Calculated properties

## Y2InC in R-3m
r2SCAN meta-GGA results
Y 4d PDOS per atom integrated over occupied states: 1.8
In 5s PDOS per atom integrated over occupied states: 1.3
DOS-weighted average of E − EF over occupied In 5s states: -4.83 eV
In 5p PDOS per atom integrated over occupied states: 2.1
DOS-weighted average of E − EF over occupied In 5p states: -1.41 eV
C 2p PDOS per atom integrated over occupied states: 3.4

## ZrNiAl₂ in #63
r2SCAN meta-GGA results
Zr 4d PDOS per atom integrated over occupied states: 3.1
DOS-weighted average of E − EF over occupied Zr 4d states: -2.41 eV
Ni 3d PDOS per atom integrated over occupied states: 8.9
DOS-weighted average of E − EF over occupied Ni 3d states: -2.66 eV
Al 3p PDOS per atom integrated over occupied states: 2.4
DOS-weighted average of E − EF over occupied Al 3p states: -3.47 eV

## La4RuIr2 in C2/m
r2SCAN meta-GGA results
La 5d PDOS per atom integrated over occupied states: 2.2
DOS-weighted average of E − EF over occupied La 5d states: -2.23 eV
La 4f PDOS per atom integrated over occupied states: 0.2
DOS-weighted average of E − EF over occupied La 4f states: -1.86 eV
Ru 4d PDOS per atom integrated over occupied states: 7.4
DOS-weighted average of E − EF over occupied Ru 4d states: -1.90 eV

## TiVMoGa in #216
r2SCAN meta-GGA results
Ti 3d PDOS per atom integrated over occupied states: 2.9
DOS-weighted average of E − EF over occupied Ti 3d states: -2.02 eV
V 3d PDOS per atom integrated over occupied states: 3.9
DOS-weighted average of E − EF over occupied V 3d states: -1.82 eV
Mo 4d PDOS per atom integrated over occupied states: 5.4
DOS-weighted average of E − EF over occupied Mo 4d states: -2.36 eV

## Sc3MnGa2 in Cmmm
r2SCAN meta-GGA results
Ga 4p PDOS per atom integrated over occupied states: 2.6
DOS-weighted average of E − EF over occupied Ga 4p states: -2.32 eV

## CaSc3Fe in Pm-3m
r2SCAN meta-GGA results
Sc 3d PDOS per atom integrated over occupied states: 1.9
DOS-weighted average of E − EF over occupied Sc 3d states: -1.41 eV
Fe 3d PDOS per atom integrated over occupied states: 7.1
DOS-weighted average of E − EF over occupied Fe 3d states: -1.78 eV

## Mg₅Pd in #123
r2SCAN meta-GGA results
Pd 4d PDOS per atom integrated over occupied states: 9.7
DOS-weighted average of E − EF over occupied Pd 4d states: -3.28 eV

## Cr2USe6 in C2/m
r2SCAN+rVV10 results
Cr 3d PDOS per atom integrated over occupied states: 4.8
DOS-weighted average of E − EF over occupied Cr 3d states: -1.78 eV
U 6d PDOS per atom integrated over occupied states: 2.8
U 5f PDOS per atom integrated over occupied states: 2.8
DOS-weighted average of E − EF over occupied U 5f states: -1.05 eV
Se 4p PDOS per atom integrated over occupied states: 4.3

## C₁₅H₁₂Cl₂N₂O₂ in #2
r2SCAN+rVV10 results
C 2p PDOS per atom integrated over occupied states: 2.7
DOS-weighted average of E − E_VBM over occupied C 2p states: -5.13 eV
H 1s PDOS per atom integrated over occupied states: 0.7
DOS-weighted average of E − E_VBM over occupied H 1s states: -5.97 eV
O 2p PDOS per atom integrated over occupied states: 4.4
DOS-weighted average of E − E_VBM over occupied O 2p states: -3.80 eV

## HgZr₄S₈ in #166
r2SCAN+rVV10 results
Hg 5d PDOS per atom integrated over occupied states: 10
DOS-weighted average of E − E_VBM over occupied Hg 5d states: -5.22 eV
Zr 4d PDOS per atom integrated over occupied states: 2.6
S 3p PDOS per atom integrated over occupied states: 4.6
DOS-weighted average of E − E_VBM over occupied S 3p states: -3.49 eV

## Y2Ni2Pt5Ga in P4/mbm
r2SCAN meta-GGA results
Ga 4s PDOS per atom integrated over occupied states: 1.2
DOS-weighted average of E − EF over occupied Ga 4s states: -6.73 eV
Ga 4p PDOS per atom integrated over occupied states: 2.3
DOS-weighted average of E − EF over occupied Ga 4p states: -3.53 eV

## AgIn12Bi3 in P4/mmm
r2SCAN meta-GGA results
Ag 4d PDOS per atom integrated over occupied states: 9.8
DOS-weighted average of E − EF over occupied Ag 4d states: -5.01 eV
In 5s PDOS per atom integrated over occupied states: 1.3
DOS-weighted average of E − EF over occupied In 5s states: -4.65 eV
In 5p PDOS per atom integrated over occupied states: 1.7
DOS-weighted average of E − EF over occupied In 5p states: -3.49 eV